Calculated properties

Task: estimate the r²SCAN result for Na2HPO4·H2O in P-1, #2.
Answer: energy separation between the two highest valence bands 0.00 eV

Q: What does r2SCAN with HSE06 band edges give for antisite Sr on the In sublattice (Sr_In) in double perovskite Sr2InTaO6 (remark: further charges may be stable)?
A: The (0/−1) defect level above the top of the valence band is 1.13 eV and the (0/−1) defect level below the bottom of the conduction band is 4.72 eV.

Task: estimate the r2SCAN+rVV10 result for a HgF2 (110)/CuGaSe2 (110) stack.
Answer: work per unit area to separate the interface into two free surfaces 1.44 J/m2 and d_min (film–substrate) 1.83 Å

Q: What does r²SCAN give for CsInMo2O8 in P-3m1, #164?
A: The principal EFG component V_zz at the Cs site is -4.67 ×10²¹ V/m², the EFG asymmetry parameter η at the Cs site is 0.00, the Cs quadrupolar coupling magnitude is 0.387 MHz, the highest zero-field quadrupole resonance frequency of the Cs nuclei is 0.083 MHz, the principal EFG component V_zz at the In site is -1.48 ×10²¹ V/m² and the EFG asymmetry parameter η at the In site is 0.00.

Task: estimate the r²SCAN result for Y4AgSe2S in P2/m.
Answer: formation energy -1.61 eV/atom

Task: estimate the r2SCAN+U result for BaVO3 in C222_1, #20.
Answer: formation energy -2.90 eV/atom

Q: What does r²SCAN give for Sc4SiPTe2 in P2/m, #10?
A: The mean interband ε″ (800–2500 nm) is 6.2.

Q: What does r2SCAN+rVV10 give for CdSnAs2(001) surface in P-4m2, #115 (outermost layer half a layer of Cd, subsurface As)?
A: The surface formation energy is 0.56 J/m2.

Q: What does r²SCAN give for CsGa3 in I-4m2?
A: The highest lattice vibrational frequency is 250 1/cm, the zone-center wavenumber ν_LO of the highest longitudinal mode is 250 1/cm, the phonon band center is 118 1/cm, the Debye characteristic temperature from the first moment of the phonon spectrum is 226 K, the largest phonon band gap is 16 1/cm and the zero-point energy is 21.9 meV atom⁻¹.

Q: What does r2SCAN+U+rVV10 give for orthorhombic Ni3(AsO4)2?
A: The shear modulus G is 78 GPa and the Young modulus is 200 GPa.

Task: estimate the r²SCAN result for GaAl4Sb2N3 in C2, #5.
Answer: D(E) averaged from about 0.2 eV below to about 0.2 eV above E_F 0.209 states/eV per atom

Task: estimate the r²SCAN result for HfPdGe in P-62m, #189.
Answer: principal EFG component V_zz at the Hf site 2.10 ×10²¹ V/m², EFG asymmetry parameter η at the Hf site 0.79, Hf quadrupolar coupling magnitude 171 MHz, highest zero-field quadrupole resonance frequency of the Hf nuclei 34.3 MHz, principal EFG component V_zz at the Pd site -3.42 ×10²¹ V/m² and EFG asymmetry parameter η at the Pd site 0.72

Task: estimate the r²SCAN result for NbW3Be8 in P3m1, #156.
Answer: Fermi-level DOS projected onto Nb 4d orbitals (per eV per Nb atom) 0.50 and Fermi-level DOS projected onto W 5d orbitals (per eV per W atom) 0.42

Task: estimate the r2SCAN+rVV10 result for FrPd2S3 in R-3m, #166.
Answer: hole effective mass in the ab plane 2.5 m0 and effective hole mass along the crystallographic c axis 14 m0

Q: What does r2SCAN+SOC give for MgRh5 in R32, #155?
A: The formation energy is -0.12 eV/atom.

Task: estimate the a model fitted to full electron-phonon transport (PBEsol, on bands fitted to HSE06's) result for chalcopyrite BeSiP2.
Answer: highest direction-averaged electron power factor (PF), modelled by a fit to full matrix elements 58 μW/(cm K²)